First-principles data

Within PET-OMat-S (machine-learned potential), hexagonal ScBN2 [P-6m2, hexagonal] is found to have a volume of the conventional unit cell (4 atoms) of 42.53 Å³.
Within MACE-MPA-0 (machine-learned potential), monoclinic InGaAl2PN3 [Pm, monoclinic] is found to have a volume of the unit cell (Z = 1) of 124.6 Å³.
monoclinic Pd2Ni3 [Pm, monoclinic] was studied in GGA-PBEsol, where its cell volume equals 122.1 Å³, its number of atoms in the cell equals 10 and its volume per atom equals 12.21 Å³.
D022 TaNi3 [I4/mmm, tetragonal] was studied in r²SCAN, where its unit-cell volume equals 96.04 Å³ and its number of formula units Z equals 2.
Within HSE, monoclinic Na2H2Cl3F [Pm, monoclinic] is found to have a cell volume V (8 atoms) of 158.7 Å³.
Within rev-vdW-DF2, monoclinic GeBiSbTe4 [Cm, monoclinic] is found to have a cell volume of 909.6 Å³ and a number of formula units Z of 4.
tetragonal silver aluminum diselenide (AgAlSe2) [P-4m2, tetragonal] was studied in GGA-PBEsol, where its cell volume equals 96.32 Å³, its number of atoms in the cell equals 4 and its volume per atom equals 24.08 Å³.
Within r2SCAN+D3(BJ), trigonal Se [P3121] is found to have a conventional cell volume (3 atoms) of 80.40 Å³.
monoclinic ordered SiS0.5Te1.5 [Cm, monoclinic] was studied in r2SCAN+D3(BJ), where its volume of the conventional unit cell (12 atoms) equals 396.6 Å³.
orthorhombic ordered Sc0.5Ga0.5N [Pmc21, orthorhombic] was studied in MACE-MPA-0 (machine-learned potential), where its volume of the conventional unit cell equals 104.9 Å³ and its number of atoms in the cell equals 8.
Within r2SCAN+D3(BJ), C3H5I5NNb [Pna21] is found to have a cell volume V (60 atoms) of 1438 Å³ and a volume per atom of 23.96 Å³.
Within r²SCAN, monoclinic Rb2Na2CmO4 [C2/m, monoclinic] is found to have a volume of the conventional unit cell of 333.0 Å³ and a number of atoms in the cell of 18.
CsAsF6 [R-3] was studied in GGA-PBEsol, where its cell volume (hexagonal axes, Z = 3) equals 410.6 Å³.
rhombohedral SnB2ZrO6 [R-3, rhombohedral] was studied in r²SCAN, where its cell volume V (hexagonal axes) equals 364.7 Å³ and its number of formula units Z equals 3.
orthorhombic Ba3MgO4 [Cmmm, orthorhombic] was studied in MACE-MPA-0 (machine-learned potential), where its unit cell volume (Z = 2) equals 311.8 Å³.
rhombohedral GeSi4 [R3m, rhombohedral] was studied in PET-MAD-S 1.6 (machine-learned potential), where its unit-cell volume (hexagonal axes) equals 618.9 Å³ and its number of formula units Z equals 6.
Ti5Ga [Cmmm] was studied in GGA-PBEsol, where its unit cell volume equals 192.7 Å³, its number of atoms in the cell equals 12 and its volume per atom equals 16.06 Å³.
orthorhombic La2AlGe3 [Imm2, orthorhombic] was studied in r²SCAN, where its unit cell volume equals 287.3 Å³ and its number of atoms in the cell equals 12.
trigonal ZnGeSb [P-3m1, trigonal] was studied in vdW-DF2, where its unit-cell volume (Z = 2) equals 187.5 Å³.
trigonal Cd3Hg2Zn3S8 [P3m1, trigonal] was studied in PET-MAD-S 1.6+D3(BJ) (machine-learned potential), where its cell volume equals 366.6 Å³ and its number of formula units Z equals 1.
Within r²SCAN, Y4GaN5 [C2/m] is found to have a unit cell volume (20 atoms) of 274.8 Å³.
CsK2SiF7 [P4/mbm] was studied in r2SCAN+rVV10, where its unit cell volume equals 340.6 Å³ and its number of atoms in the cell equals 22.
Within GGA-PBEsol, RbK2InCl4 [P2/m] is found to have a conventional cell volume (8 atoms) of 253.5 Å³.
Within r²SCAN, hexagonal HfTe [P-6m2, hexagonal] is found to have a cell volume (Z = 1) of 46.78 Å³.
Within r²SCAN, orthorhombic InAu2Sb3 [Imm2, orthorhombic] is found to have a unit cell volume of 336.5 Å³ and a number of formula units Z of 2.
Cu2MnI4 [I-42m] was studied in GGA-PBEsol, where its unit cell volume equals 423.2 Å³ and its number of formula units Z equals 2.
Within GGA-PBEsol, tetragonal RbMg4As3 [P4/mmm, tetragonal] is found to have a unit-cell volume of 205.5 Å³ and a number of atoms in the cell of 8.
trigonal CoAu3Ta4 [P-3m1, trigonal] was studied in HSE12s+SOC, where its conventional cell volume (8 atoms) equals 150.7 Å³.
Within GGA-PBEsol, tetragonal silicon diselenide (SiSe2) [I-42d, tetragonal] is found to have a unit cell volume (12 atoms) of 304.8 Å³ and a volume per atom of 25.40 Å³.
Within LDA, rhombohedral InGaPAs [R3m, rhombohedral] is found to have a unit cell volume (hexagonal axes) of 282.7 Å³ and a number of atoms in the cell of 12.
Within PBE+D3, alpha-lithium metaaluminate is found to have a unit cell volume (hexagonal axes, Z = 3) of 97.26 Å³.
Within PET-OMat-S+D3(BJ) (machine-learned potential), trigonal PbSiC2 [P3m1, trigonal] is found to have a cell volume (4 atoms) of 56.17 Å³.